Calculated properties

Task: estimate the r²SCAN result for La3PdSi3 [C2/m] (remark: metallic, and in good metals electrons carry most of the heat).
Answer: B/G 1.89, longitudinal speed of sound 4.64 km/s, speed of sound (transverse waves) 2.59 km/s, average acoustic velocity 2.88 km/s, Debye characteristic temperature 295 K and minimum lattice contribution to the thermal conductivity 0.65 W m-1 K-1

Q: What does r²SCAN give for half-Heusler TiPtGe [F-43m]?
A: The B/G is 2.48, the longitudinal speed of sound is 5.08 km/s, the speed of sound (transverse waves) is 2.60 km/s, the average acoustic velocity is 2.91 km/s, the Debye characteristic temperature is 334 K and the minimum lattice contribution to the thermal conductivity is 0.85 W m-1 K-1.

Q: What does r²SCAN give for CuWO4 [P2_1/c]?
A: The B/G is 2.13, the longitudinal speed of sound is 6.27 km/s, the speed of sound (transverse waves) is 3.37 km/s, the average acoustic velocity is 3.76 km/s, the Debye characteristic temperature is 504 K and the minimum lattice contribution to the thermal conductivity is 1.5 W m-1 K-1.

Task: estimate the r²SCAN result for huntite-type ErAl3(BO3)4.
Answer: B/G 2.22, longitudinal speed of sound 8.60 km/s, speed of sound (transverse waves) 4.56 km/s, average acoustic velocity 5.10 km/s, Debye characteristic temperature 732 K and minimum lattice contribution to the thermal conductivity 2.3 W m-1 K-1

Task: estimate the r²SCAN result for Ba2MgC6O6N6 [R-3].
Answer: B/G 2.07, longitudinal speed of sound 5.55 km/s, speed of sound (transverse waves) 3.01 km/s, average acoustic velocity 3.36 km/s, Debye characteristic temperature 444 K and minimum lattice contribution to the thermal conductivity 1.3 W m-1 K-1

Task: estimate the r2SCAN+rVV10 result for Rb3Ce2SnS6 [C2/m].
Answer: B/G 1.86, longitudinal speed of sound 4.26 km/s, speed of sound (transverse waves) 2.38 km/s, average acoustic velocity 2.65 km/s, Debye characteristic temperature 258 K and minimum lattice contribution to the thermal conductivity 0.53 W m-1 K-1

Task: estimate the r2SCAN+rVV10 result for BaAl2S4 [I422].
Answer: B/G 1.67, longitudinal speed of sound 4.82 km/s, speed of sound (transverse waves) 2.78 km/s, average acoustic velocity 3.09 km/s, Debye characteristic temperature 313 K and minimum lattice contribution to the thermal conductivity 0.67 W m-1 K-1

Task: estimate the r²SCAN result for MnRu5Al6 [Immm] (remark: metallic, and in good metals electrons carry most of the heat).
Answer: B/G 1.66, longitudinal speed of sound 6.87 km/s, speed of sound (transverse waves) 3.97 km/s, average acoustic velocity 4.41 km/s, Debye characteristic temperature 552 K and minimum lattice contribution to the thermal conductivity 1.5 W m-1 K-1

Task: estimate the r²SCAN result for Sc4Pt3Ga [R-3m] (remark: metallic, and in good metals electrons carry most of the heat).
Answer: B/G 3.20, longitudinal speed of sound 4.38 km/s, speed of sound (transverse waves) 2.06 km/s, average acoustic velocity 2.32 km/s, Debye characteristic temperature 263 K and minimum lattice contribution to the thermal conductivity 0.69 W m-1 K-1

Task: estimate the r²SCAN result for LaY5In3 [P6_3/mcm] (remark: metallic, and in good metals electrons carry most of the heat).
Answer: B/G 1.75, longitudinal speed of sound 3.99 km/s, speed of sound (transverse waves) 2.27 km/s, average acoustic velocity 2.52 km/s, Debye characteristic temperature 244 K and minimum lattice contribution to the thermal conductivity 0.50 W m-1 K-1